Computed values

[r²SCAN] monoclinic CuTaO3 (C2/m): volume per atom = 14 Å³ per atom
[HSE06 with spin–orbit coupling] TeSe2 (P21), electrons: Seebeck coefficient S at T = 900 K and doping concentration 1e+18 cm⁻³ = -674 μV K⁻¹, Seebeck coefficient S at T = 900 K and doping concentration 1e+19 cm⁻³ = -482 μV K⁻¹, Seebeck coefficient S at T = 900 K and doping concentration 1e+20 cm⁻³ = -288 μV K⁻¹, Seebeck coefficient S at T = 900 K and doping concentration 1e+21 cm⁻³ = -116 μV K⁻¹
[r2SCAN+U] monoclinic Mn3SiO8 (C2/c): energy lowering from the most stable collinear to a spiral spin structure = 0.0 meV per magnetic atom, proportion of the spin-twist energy penalty cancelled by competing interactions = 10 %, angle away from parallel or antiparallel alignment for the spiral's nearest rotating spins = 0.00 °, spin rotation per unit length along the spiral propagation direction = 0 ° per nm
[r²SCAN] MgMnW2O8 (P-1), 2 + 2 superlattice (remark: not the ground state): volume per atom = 11 Å³ per atom